Computed values

* La2Pd3Si (Fmmm): DFT-r2SCAN optical reflectivity R at 450 nm 46 %, optical reflectivity R at 550 nm 44 %, optical reflectivity R at 633 nm 54 %, optical reflectivity R at 650 nm 55 %
* La2Ni4GaAl (P-3m1): DFT-r2SCAN optical reflectivity R at 450 nm 50 %, optical reflectivity R at 550 nm 54 %, optical reflectivity R at 633 nm 56 %, optical reflectivity R at 650 nm 55 %
* Ca2PdZn4Si3 (P-4m2): DFT-r2SCAN optical reflectivity R at 450 nm 53 %, optical reflectivity R at 550 nm 46 %, optical reflectivity R at 633 nm 44 %, optical reflectivity R at 650 nm 42 %
* AgZnIn (P4/nmm): DFT-r2SCAN optical reflectivity R at 450 nm 81 %, optical reflectivity R at 550 nm 83 %, optical reflectivity R at 633 nm 81 %, optical reflectivity R at 650 nm 80 %
* PrNiGa (Pnma): DFT-r2SCAN optical reflectivity R at 450 nm 49 %, optical reflectivity R at 550 nm 54 %, optical reflectivity R at 633 nm 52 %, optical reflectivity R at 650 nm 52 %
* ordered Ag2In0.5Ga0.5 (C2/m): DFT-r2SCAN optical reflectivity R at 450 nm 71 %, optical reflectivity R at 550 nm 71 %, optical reflectivity R at 633 nm 70 %, optical reflectivity R at 650 nm 70 %
* Nd2Zn15Ge2 (R-3m): DFT-r2SCAN optical reflectivity R at 450 nm 67 %, optical reflectivity R at 550 nm 62 %, optical reflectivity R at 633 nm 60 %, optical reflectivity R at 650 nm 61 %
* Au6Bi5 (Cmmm): DFT-r2SCAN optical reflectivity R at 450 nm 66 %, optical reflectivity R at 550 nm 70 %, optical reflectivity R at 633 nm 69 %, optical reflectivity R at 650 nm 69 %
* La2NiCu3Ga4 (P-4m2): DFT-r2SCAN optical reflectivity R at 450 nm 50 %, optical reflectivity R at 550 nm 56 %, optical reflectivity R at 633 nm 56 %, optical reflectivity R at 650 nm 57 %
* Sr3Ge5 (P-62m): DFT-r2SCAN optical reflectivity R at 450 nm 47 %, optical reflectivity R at 550 nm 41 %, optical reflectivity R at 633 nm 43 %, optical reflectivity R at 650 nm 42 %
* Pt9Ga2Sb (P4/mmm): DFT-r2SCAN optical reflectivity R at 450 nm 60 %, optical reflectivity R at 550 nm 64 %, optical reflectivity R at 633 nm 61 %, optical reflectivity R at 650 nm 61 %
* V5CrRu2 (I4/mmm): DFT-r2SCAN optical reflectivity R at 450 nm 60 %, optical reflectivity R at 550 nm 59 %, optical reflectivity R at 633 nm 58 %, optical reflectivity R at 650 nm 58 %